Calculations on Heusler ZrPd2Al with PET-OMat-S (machine-learned potential) yield a unit-cell volume (16 atoms) of 269.5 Å³ and a volume per atom of 16.84 Å³. With PBE+D3(BJ), we obtain for MoReS2Se2 (P3m1) a unit cell volume of 109.0 Å³ and a number of atoms in the cell of 6. With PET-OMat-S (machine-learned potential), we obtain for intermetallic Fe4Ni3 (I4/mmm) a unit cell volume of 158.0 Å³ and a number of formula units Z of 2. Calculations on strontium calcium nickel fluoride (SrCaNi4F12) (C2/m) with r2SCAN meta-GGA yield a volume of the unit cell of 477.0 Å³ and a number of formula units Z of 2. Calculations on CaPt2GaSn (P4/nmm) with DFT (PBEsol) yield a cell volume of 200.3 Å³ and a number of formula units Z of 2. Calculations on Sr2Rh3ZnGa4 (P-4m2) with r2SCAN meta-GGA yield a cell volume of 192.7 Å³, a number of atoms in the cell of 10 and a volume per atom of 19.27 Å³. Calculations on Sn2Si6CGe7 (P3m1) with DFT (PBEsol) yield a unit cell volume (16 atoms) of 341.9 Å³. Calculations on ordered Mg0.75Zn0.25S (P-43m) with CHGNet 0.3.0 (machine-learned potential) yield a cell volume (8 atoms) of 179.1 Å³. Calculations on copper oxide (Cu3O2) (R-3m) with r²SCAN-L yield a unit cell volume (hexagonal axes, 15 atoms) of 191.3 Å³. Calculations on Si (Pm-3m) with DFT-LDA yield a cell volume of 15.61 Å³, a number of atoms in the cell of 1 and a volume per atom of 15.61 Å³. With r2SCAN meta-GGA, we obtain for In2BP2As (Imm2) a unit cell volume (Z = 2) of 253.0 Å³. With r2SCAN meta-GGA, we obtain for technetium nitride (Tc7N) (R-3) a volume of the conventional unit cell (hexagonal axes, 24 atoms) of 316.3 Å³. Calculations on SiSeS (I212121) with r2SCAN meta-GGA yield a volume of the unit cell (Z = 4) of 293.3 Å³. With HSE06 hybrid DFT, we obtain for intermetallic Ca2AgGa (Fm-3m) a volume of the conventional unit cell (16 atoms) of 408.3 Å³. With r2SCAN meta-GGA, we obtain for titanium tin oxide (TiSnO4) (Cmmm) a volume of the unit cell of 135.1 Å³, a number of formula units Z of 2 and a volume per atom of 11.26 Å³. Calculations on strontium zirconium lead oxide (Sr2ZrPbO6) (C2/m) with MACE-MPA-0+D3(BJ) (machine-learned potential) yield a conventional cell volume (20 atoms) of 290.9 Å³. With PBE+D3(BJ), we obtain for ScBiSb2Te6 (Pm) a unit cell volume of 314.6 Å³ and a number of atoms in the cell of 10. With HISS, we obtain for intermetallic Sc2PdGa3 (P3m1) a unit cell volume (Z = 1) of 107.9 Å³. Calculations on W5MoAl2 (P-4m2) with EAM (force field) yield a unit cell volume of 133.9 Å³ and a number of atoms in the cell of 8. With vdW-DF, we obtain for theta-Al2Cu (I4/mcm) a conventional cell volume (Z = 4) of 189.2 Å³. Calculations on ScAlCO (P63mc) with r2SCAN meta-GGA yield a unit cell volume (Z = 2) of 92.80 Å³ and a volume per atom of 11.60 Å³. With r²SCAN+D4, we obtain for silver bismuth sulfide (Ag3BiS3) (R3m) a cell volume V (hexagonal axes) of 450.0 Å³ and a number of formula units Z of 3. Calculations on intermetallic In3AuSn (Cm) with DFT (PBEsol) yield a unit cell volume (10 atoms) of 240.1 Å³. With r2SCAN meta-GGA, we obtain for caesium iodate (CsIO3) (R3m) a cell volume V (hexagonal axes) of 309.4 Å³, a number of atoms in the cell of 15 and a volume per atom of 20.63 Å³. With PET-OMat-S (machine-learned potential), we obtain for tantalum zirconium carbide (TaZr2C) (Cmmm) a volume of the conventional unit cell (Z = 2) of 141.0 Å³. Calculations on ordered K1.5Na0.5O (P4/nmm) with HSE06 hybrid DFT yield a volume of the conventional unit cell (12 atoms) of 236.3 Å³. With PET-MAD-S 1.6 (machine-learned potential), we obtain for iridium silicide (Ir2Si) (Pnma) a unit cell volume of 161.2 Å³, a number of formula units Z of 4 and a volume per atom of 13.43 Å³. Calculations on TaNb2Ru9 (P-3m1) with DFT (PBEsol) yield a volume of the conventional unit cell (Z = 1) of 171.4 Å³ and a volume per atom of 14.28 Å³. Calculations on Lu (P63/mmc) with DFT (PBEsol) yield a unit cell volume of 55.19 Å³ and a number of atoms in the cell of 2. Calculations on cesium ruthenium oxide (CsRuO3) (R-3m) with MACE-MPA-0 (machine-learned potential) yield a unit cell volume (hexagonal axes) of 537.3 Å³, a number of formula units Z of 6 and a volume per atom of 17.91 Å³. With PBEsol+D3(BJ), we obtain for barium aluminum telluride (BaAl2Te4) (P4/nbm) a unit cell volume of 446.7 Å³ and a number of formula units Z of 2. Calculations on Ru2B9N9 (R3m) with r2SCAN meta-GGA yield a cell volume (hexagonal axes) of 405.6 Å³ and a number of formula units Z of 3.